First-principles data

EAM (force field) gives Pt<sub>3</sub>Au<sub>2</sub>Cu (space group P-3m1) (-1.5% uniaxial strain along [1-100]) a frequency of the lowest Γ-point optical mode (negative values denote imaginary frequencies) of 29.43 cm-1.
vdW-DF-cx gives MgCaS<sub>2</sub> (space group R-3m) a volume of 20.2 Å3/atom.
DFT-r2SCAN gives the (111) LaRh<sub>3</sub>B surface (space group Pm-3m) (terminated by LaRh<sub>3</sub> over B) an E<sub>vac</sub> − E<sub>F</sub> of 3.71 eV.
DFT-r2SCAN gives Sr<sub>3</sub>Rh<sub>4</sub>Si<sub>4</sub> (space group I-43m) a volume of 19.7 Å3/atom.
r2SCAN + spin-orbit coupling gives YSc5N6 (space group C2/m) (remark: The undoped crystal's own electrons and holes change the coefficient by 10 μV/K or more up to 10¹⁹ per cm³ at 600 K and up to 10²⁰ at 900 K, and the second set's often at heavier doping and lower temperature too. Those values, of which some even have their sign reversed, hang on the gap, and on giving electrons and holes the same relaxation time. r2SCAN usually makes a gap too narrow. HSE06 gives these bands a gap of 0.94 eV) a Seebeck coefficient S of the undoped material at 300 K along the principal axis of lowest conductivity of -187 μV/K, a Seebeck coefficient S of the undoped material at 600 K along the principal axis of lowest conductivity of -119 μV/K and a Seebeck coefficient S of the undoped material at 900 K along the principal axis of lowest conductivity of -91 μV/K.
HSE06 with spin-orbit coupling where it matters, averaged at 300 K, over all directions gives Cu<sub>2</sub>Ga<sub>2</sub>SeS<sub>3</sub> (space group C2) a ⟨m<sub>h</sub>*⟩ (HSE06) of 0.70 mₑ.
DFT-PBEsol predicts that Ba2BiH2 (space group I4/mmm) has a density of 6.01 g/cm3, an energy relative to competing phases of 28 meV per atom and a DOS at the Fermi level of 0.20 per eV per atom.
r2SCAN+rVV10 gives antimony trisulfide (Sb<sub>2</sub>S<sub>3</sub>) (space group P2<sub>1</sub>/m) an energy above the convex hull of 56 meV per atom, a crystal binding energy relative to isolated atoms of 3.23 eV atom⁻¹, a density of 4.48 g/cm3 and an E<sub>form</sub> (SOC) of -0.253 eV atom⁻¹. In the lab, Sb2S3 (Pnma) shows a cohesive energy of 3.12 eV per atom (heats of formation) and a density of 4.64 g/cm³ (288 to 298 K). In the lab, Sb2S3 (stibnite, Pnma) shows a formation enthalpy of -0.3138 eV/atom (298.15 K).
r2SCAN+U predicts that nickel orthoborate kotoite (at 600 K) has an upper cut-off frequency enclosing 50% of the integrated spectral thermal conductivity κ(ω) of 85 cm-1 and an upper cut-off frequency enclosing 90% of the integrated spectral thermal conductivity κ(ω) of 209 cm-1.
r2SCAN+U gives SrCuZnF<sub>7</sub> (space group P2<sub>1</sub>/c) a magnetization M of 0.00 μ_B/atom.
r2SCAN with HSE06 band edges gives Si incorporated on the B sublattice (Si<sub>B</sub>) in Li<sub>4</sub>Ca(BO<sub>3</sub>)<sub>2</sub> (space group Pnnm) (in the growth that favours it most) a defect formation energy of the +1 charge state for E<sub>F</sub> at the valence band edge of -1.23 eV, a defect formation energy of the 0 charge state for E<sub>F</sub> at the valence band edge of 2.27 eV and a defect formation energy of the -1 charge state for E<sub>F</sub> at the valence band edge of 6.57 eV.
r2SCAN+rVV10 gives Fm-3m LaSe(100) on I-42d CdSnAs2(100) a minimum atom–atom distance between film and substrate of 3.01 Å and an interface dipole of -1.94 eV.
DFT-r2SCAN gives ZnP (space group Pbca) an energy above the convex hull of 43 meV per atom, a crystal binding energy relative to isolated atoms of 2.68 eV atom⁻¹ and a density of 4.66 g/cm3.
rVV10 gives HfPtSe<sub>3</sub>Te (space group P3m1) (remark: without LO-TO splitting) a top zone-centre optical mode of 202 cm-1.
r2SCAN+rVV10 predicts that ordered CdTe<sub>0.5</sub>Se<sub>0.5</sub> (space group P3m1) has an energy above the convex hull of 21 meV per atom, a crystal binding energy relative to isolated atoms of 2.57 eV atom⁻¹, a density of 5.70 g/cm3 and an E<sub>form</sub> (SOC) of -0.596 eV atom⁻¹.
r2SCAN shifted to the HSE06 gap gives Ba3Ga2N4 (space group C2/c) a refractive index at 589 nm at 34° to the c axis of 2.63, an index of refraction along b at a wavelength of 589 nm of 2.72 and a n(589 nm) at 31° from the a axis of 2.77.